Computed values

K3LaF7 in Cm; r2SCAN; unit-cell volume: 420.0 Å³; number of atoms in the cell: 22
LaCuOS in P4/nmm; revTPSS; unit-cell volume: 132.2 Å³; number of atoms in the cell: 8; volume per atom: 16.53 Å³
AgGa₂As in P1; r2SCAN+rVV10; unit-cell volume: 1597 Å³; number of formula units Z: 20
Zn₂Al₃ in R3̄m; r2SCAN+SOC; unit-cell volume (hexagonal axes, 15 atoms): 231.2 Å³